[r2SCAN50] Ba2 Br2 C1 N2 (No. 12): cell volume (Z = 2) = 369.2 Å³, volume per atom = 26.37 Å³